DFT results

formula & space group & functional & remark & total magnetic moment [μB/formula unit] \\
\hline
ZnAlPSe & R3m & HSE & - & 0.00 \\
Sc5Mn4Si6 & Immm & GGA-PBE & another spin order may be lower & 8.82 \\
Ge$_7$Se$_{12}$F$_4$ & I-4 & HSE06+D3 & - & 0.00 \\
Fe$_2$PtPd$_2$Ni$_2$ & C2/m & r²SCAN & - & 8.86 \\
Y9Cu & P4/mmm & r²SCAN & - & 1.32 \\
GeSbI2 & R-3m & r2SCAN+rVV10 & - & 0.00 \\
Mn$_3$Fe$_4$Co & C2/m & LDA & another spin order may be lower & 13.07 \\
KCu3S2 & C2/m & r²SCAN & - & 0.00 \\
K$_6$TiTe$_4$ & P4$_2$/nmc & r²SCAN & the magnetic order is undecided & 2.00 \\
Rb$_2$LiAgPo$_2$ & P-4m2 & r2SCAN+rVV10 & - & 0.00 \\
Sc$_2$Fe$_2$CSn$_2$ & C2/m & vdW-DF & another spin order may be lower & 4.58 \\
K$_2$VO$_2$(PO$_4$) & Pc & r²SCAN & - & 0.00 \\
Li$_2$MnVF$_7$ & Imma & r²SCAN & another spin order may be lower & 3.00 \\
Li2MnNb3O8 & R3m & GGA-PBE & another spin order may be lower & 2.06 \\
calcite-type ScBO$_3$ & R-3c & r²SCAN & - & 0.00 \\
Na$_4$Ag$_2$O & P4/nmm & r²SCAN & - & 0.00 \\